Computed values

crystal; space group; method; result
cubic AlPd₃; Pm3̄m; vdW-DF-cx; cell volume (Z = 1) 57.41 Å³
trigonal Cd₃Mg₃S₄Se₂; P3m1; PBEsol; "unit cell volume (Z = 1) 297.4 Å³; volume per atom 24.79 Å³"
orthorhombic VPd₅; Cmmm; PET-OMat-S (machine-learned potential); conventional cell volume (Z = 2) 178.5 Å³
tetragonal Ir₅ZnAl₄; P4/mmm; r2SCAN; cell volume (10 atoms) 134.1 Å³
KTlU2O6; Fm-3m; r2SCAN; "unit cell volume 643.2 Å³; number of formula units Z 4"
monoclinic Ca₄Se₃SO₁₂; Pm; MACE-MPA-0 (machine-learned potential); "volume of the conventional unit cell 296.9 Å³; number of formula units Z 1; volume per atom 14.84 Å³"
wurtzite CdSe; P6₃mc; PBEsol+D3(BJ); unit cell volume (4 atoms) 108.6 Å³
tetragonal SnS₂; I4̄2d; PBE+D3(BJ); "volume of the unit cell (12 atoms) 316.1 Å³; volume per atom 26.34 Å³"
cubic Mg₁₆EuAl₁₂; I4̄3m; PBE+U; conventional cell volume (58 atoms) 1184 Å³
cubic HfOS; P2₁3; SevenNet-0 (machine-learned potential); "unit cell volume 184.9 Å³; number of formula units Z 4"
triclinic PtNiS₄; P1̄; rVV10; "volume of the conventional unit cell 105.9 Å³; number of atoms in the cell 6"
PtAu2CrO6; Imma; r2SCAN+U; unit-cell volume (Z = 4) 466.0 Å³